Calculated properties

monoclinic lanthanum tantalate, antisite Ta on the La sublattice; r²SCAN with HSE06 band edges (remark: further charges may be stable); no-phonon line energy for hole trapping by the defect in charge state +1: 4.29 eV; lattice reorganization energy λ (h⁺ capture, initial q = +1): 0.88 eV; mean phonon energy Eph for capture of a hole by the +1 charge state: 72 meV; Huang–Rhys factor S (lower bound, hole capture, q = +1): 12.2; classical activation energy for non-radiative capture of a hole by the defect with charge +1: 3.30 eV; peak emission energy Eem for hole capture at charge +1 (if radiative): 3.41 eV
monoclinic HfO2 (P21/c), Sn on Hf's site next to interstitial F; HSE06 (remark: Sn_Hf–F_i can rearrange into a lower defect; the host may rearrange around F_i(0); F_i can rearrange into a lower defect); complex binding energy for Sn_Hf^{0} + F_i^{0} → (Sn_Hf-F_i)^{0} (energy cost of separating the pair): -0.03 eV
DyTb2Cs3S6 (No. 12), Mg on the Tb site; r²SCAN+rVV10 with HSE06 band edges; emission bandwidth at 300 K for electron capture by a center of charge 0: 0.50 eV
Ce2W2N5H (Amm2); r2SCAN; spin contribution to the total magnetic moment with SOC: 1.60 μB per formula unit